DFT results

Crystal, Space group, System, Method, Remark, Result
Al₄AsSb₃, P4̄3m, Sb_Al center, HSE06, further charges may be stable, zero phonon line (electron capture at charge +2) 0.89 eV; relaxation energy (electron capture at charge +2) 0.18 eV; mean phonon energy (electron capture at charge +2) 24 meV; lower bound on the Huang Rhys factor (electron capture at charge +2) 7.7; classical barrier to nonradiative capture (electron capture at charge +2) 0.68 eV; emission peak if radiative (electron capture at charge +2) 0.71 eV
MnPt7Si2, I4/mmm, -, WC, doubtful: it includes the strain energy of another functional's geometry, energy of formation -0.56 eV/atom
Rb3La3CeS8, R-3m, -, r2SCAN + SOC, -, valence spin splitting 0.00 meV; valence spin splitting coefficient α 0.00 eV Å; conduction spin splitting 0.00 meV; conduction spin splitting coefficient α 0.00 eV Å
Föppl-structure Li₂O₂, -, 300 K, r2SCAN, -, frequency below which heat is carried (50%) 185 cm-1; frequency below which heat is carried (90%) 337 cm-1
beta-KrF2, P42/mnm, at 8 GPa, HSE06+BSE, -, binding energy of the lowest direct exciton 3.474 eV; energy of the lowest bright exciton 2.876 eV
Br₄ClIY₂, Cm, -, r2SCAN+rVV10, -, volume 35.3 Å³/atom
Hg2PdF4, Immm, -, r2SCAN+rVV10, -, energy above hull 74 meV/atom; cohesive energy 2.71 eV/atom; density 8.04 g/cm³; formation energy with spin-orbit coupling -1.340 eV/atom
Sn₅Te₄, Cm, -, r2SCAN+rVV10, -, theoretical band gap 0.00 eV
Gd2SnI2, P-3m1, at 300 K, r2SCAN+rVV10, -, lattice thermal conductivity (a) 5.0 W/(m K); lattice thermal conductivity (b) 5.0 W/(m K); lattice thermal conductivity (c) 0.69 W/(m K)
BaF₆Zn, R3̄m, -, r2SCAN shifted to the HSE06 gap, -, theoretical onset above band gap 0.15 eV; onset of direct absorption at 10 per μm 2.24 eV; direct absorption at 589 nm 2.5 per μm; efficiency of an ideal solar cell 0.5 μm thick by direct absorption 20.8 %
CdFHO, -, "film with its surfaces parallel to the (010) planes, roughly 11 angstroms thick, using the ordered phase's crystallographic axes, outermost fluorine atoms replaced by chlorine", PBEsol, doubtful, distance from a replaced site to the nearest atom of the rest of the film 2.073 Å
CaGa₂Y, Amm2, -, r2SCAN, -, field gradient Vzz (Ca) -0.95 ×10²¹ V/m²; field gradient's asymmetry (Ca) 0.84; quadrupole coupling size (Ca) 0.942 MHz; highest NQR line (Ca) 0.187 MHz; field gradient Vzz (Y) -2.20 ×10²¹ V/m²; field gradient's asymmetry (Y) 0.15